Calculated properties

Calculations on iodine pentoxide (I2O5) in #15 with r2SCAN+D4 yield a mass density of 4.79 g cm⁻³. Experimentally, I2O5 (P21/c) has a density of 5.08 g/cm³.
Calculations on HgFeCsAs in #129 with GGA-PBE yield a mass density of 6.68 g cm⁻³, an energy above the convex hull of competing phases of 23 meV/atom, a cohesive energy (E_coh) of 2.46 eV per atom and an electronic DOS g(EF) of 0.75 per eV per atom.
With GGA-PBE, we obtain for Th2O9As2 in #12 a mass density of 5.33 g cm⁻³, an energy above the convex hull of competing phases of -109 meV/atom and a cohesive energy (E_coh) of 6.05 eV per atom.
Calculations on CuMgBaNa in #129 with GGA-PBEsol yield a mass density of 3.42 g cm⁻³ and an electronic DOS g(EF) of 0.49 per eV per atom.
With r²SCAN, we obtain for CsRbCuP in P21/m a mass density of 4.18 g cm⁻³ and a cohesive energy (E_coh) of 2.57 eV per atom.
With r²SCAN, we obtain for WVB4 in #191 a mass density of 9.33 g cm⁻³, a cohesive energy (E_coh) of 6.65 eV per atom and an electronic DOS g(EF) of 0.40 per eV per atom.
Calculations on SrHfB2O6 in #148 with r²SCAN yield a mass density of 5.25 g cm⁻³, an energy above the convex hull of competing phases of -14 meV/atom and a cohesive energy (E_coh) of 6.96 eV per atom.
Calculations on Nb2SrRbO6 in #123 with r²SCAN yield a mass density of 5.75 g cm⁻³, an energy above the convex hull of competing phases of -16 meV/atom, a cohesive energy (E_coh) of 6.19 eV per atom and an electronic DOS g(EF) of 0.18 per eV per atom.
With r²SCAN, we obtain for Bi2YLi2K in #164 a mass density of 5.36 g cm⁻³, an energy above the convex hull of competing phases of -9 meV/atom and a cohesive energy (E_coh) of 2.91 eV per atom.
With r²SCAN, we obtain for CoRb2H5 in #42 a mass density of 2.60 g cm⁻³ and a cohesive energy (E_coh) of 2.28 eV per atom.
With r2SCAN+rVV10, we obtain for Rb2OsF6 in P-3m1 a mass density of 5.56 g cm⁻³, an energy above the convex hull of competing phases of -46 meV/atom and a cohesive energy (E_coh) of 4.29 eV per atom.
Calculations on KNaMgTe2 in Ima2 with GGA-PBE yield a mass density of 3.19 g cm⁻³.
With r2SCAN+rVV10, we obtain for KMgBr3 in Cmcm a mass density of 3.66 g cm⁻³, an energy above the convex hull of competing phases of 14 meV/atom and a cohesive energy (E_coh) of 3.26 eV per atom.
Calculations on Cs2LuInCl6 in I4/m with r2SCAN+rVV10 yield a mass density of 3.81 g cm⁻³ and a cohesive energy (E_coh) of 3.91 eV per atom.
With GGA-PBE, we obtain for Cs3TeI in #62 a mass density of 3.62 g cm⁻³, an energy above the convex hull of competing phases of 35 meV/atom and a cohesive energy (E_coh) of 2.39 eV per atom.
Calculations on Ba2ZrS4 in I4/mmm with r2SCAN+rVV10 yield a mass density of 4.23 g cm⁻³, an energy above the convex hull of competing phases of -2 meV/atom and a cohesive energy (E_coh) of 5.50 eV per atom.